Computed values

At the r2SCAN level, La₂Pt₂Ag (P4/mbm, no. 127) shows a states at the Fermi level of 0.69 per eV per atom.